DFT results

formula & symmetry & method & result \\
\hline
Sc$_{2}$GeCl$_{2}$ & R$\bar{3}$m, no. 166 & rev-vdW-DF2 & density 3.49 g/cm^3; energy above the lowest-energy combination of other phases -13 meV atom⁻¹; electronic density of states at the Fermi level N(E$_{F}$) 0.27 per eV per atom \\
BrCl & Cmcm, no. 63 & r²SCAN+rVV10 & density 3.41 g/cm^3; energy above the lowest-energy combination of other phases -10 meV atom⁻¹; cohesive energy E$_{c}$ 1.53 eV/atom \\
KMnCl$_{2}$F$_{2}$ & P4/mmm, no. 123 & r²SCAN+U & density 2.77 g/cm^3; energy above the lowest-energy combination of other phases 36 meV atom⁻¹; electronic density of states at the Fermi level N(E$_{F}$) 0.14 per eV per atom \\
Th$_{2}$Ni$_{2}$Sn & Cmmm, no. 65 & r²SCAN & density 10.59 g/cm^3; energy above the lowest-energy combination of other phases 8 meV atom⁻¹; cohesive energy E$_{c}$ 5.48 eV/atom; electronic density of states at the Fermi level N(E$_{F}$) 0.70 per eV per atom \\
Fe$_{3}$AlC & R$\bar{3}$m, no. 166 & r²SCAN & density 6.18 g/cm^3; cohesive energy E$_{c}$ 5.07 eV/atom; electronic density of states at the Fermi level N(E$_{F}$) 0.64 per eV per atom \\
YMgS$_{2}$ & R$\bar{3}$m, no. 166 & r²SCAN+rVV10 & density 3.82 g/cm^3; energy above the lowest-energy combination of other phases 105 meV atom⁻¹; cohesive energy E$_{c}$ 4.98 eV/atom; electronic density of states at the Fermi level N(E$_{F}$) 0.34 per eV per atom \\
CsAsO$_{3}$ & Pbcm, no. 57 & r²SCAN+rVV10 & density 4.62 g/cm^3; energy above the lowest-energy combination of other phases 22 meV atom⁻¹; cohesive energy E$_{c}$ 4.17 eV/atom \\
La$_{5}$In$_{3}$Br & P6$_{3}$/mcm, no. 193 & r²SCAN & density 6.37 g/cm^3; cohesive energy E$_{c}$ 3.97 eV/atom; electronic density of states at the Fermi level N(E$_{F}$) 0.87 per eV per atom \\